Calculated properties

MACE-MPA-0 (machine-learned potential) gives Cu₉Zn₂Ge (space group P4/mmm) a conventional cell volume of 150.6 Å³ and a number of atoms in the cell of 12.
PBEsol predicts that Cs₃RbBr₄ (space group Im3̄m) has a conventional cell volume of 598.0 Å³ and a number of formula units Z of 2.
r2SCAN gives Co₂Ni₃Sb (space group P6₃/m) a conventional cell volume of 485.6 Å³, a number of atoms in the cell of 36 and a volume per atom of 13.49 Å³.
r2SCAN+D3(BJ) predicts that Zr₃S₂Te₃Se (space group P1) has a conventional cell volume (9 atoms) of 250.9 Å³.
PBEsol predicts that BaNiGa₂ (space group Cmcm) has a conventional cell volume of 338.8 Å³ and a number of formula units Z of 4.
r2SCAN gives HfZrHg2 (space group P4mm) a conventional cell volume of 85.72 Å³ and a number of atoms in the cell of 4.
SevenNet-l3i5 (machine-learned potential) gives wurtzite GaSb (space group P63mc) a conventional cell volume of 119.1 Å³ and a number of atoms in the cell of 4.
revPBE gives hcp aluminum a conventional cell volume of 33.19 Å³ and a number of atoms in the cell of 2.
r2SCAN predicts that Zr4SiC2 (space group Cmcm) has a conventional cell volume (Z = 4) of 453.3 Å³ and a volume per atom of 16.19 Å³.
PET-OMat-S (machine-learned potential) gives ZrNb₂ (space group I4/mmm) a conventional cell volume (6 atoms) of 119.3 Å³ and a volume per atom of 19.89 Å³.
r2SCAN+U gives Sr₂NiO₃Cl (space group P4/nmm) a conventional cell volume of 215.6 Å³ and a number of formula units Z of 2.
SevenNet-0 (machine-learned potential) gives Mg₃ZnO₄ (space group Cmmm) a conventional cell volume of 156.6 Å³ and a number of formula units Z of 2.
r2SCAN gives Ca₂(O₂)(OH)₂ (space group C2/m) a conventional cell volume (Z = 2) of 185.3 Å³.
r2SCAN predicts that PrZn₃WN₅ (space group P1) has a conventional cell volume (20 atoms) of 277.4 Å³ and a volume per atom of 13.87 Å³.
PET-OMAD-S (machine-learned potential) predicts that Y₃Sc₂InSb₆ (space group P3m1) has a conventional cell volume of 325.8 Å³, a number of atoms in the cell of 12 and a volume per atom of 27.15 Å³.
SevenNet-l3i5 (machine-learned potential) gives Mn₄Rh₃AuSb₄ (space group P4̄3m) a conventional cell volume of 235.9 Å³, a number of formula units Z of 1 and a volume per atom of 19.66 Å³.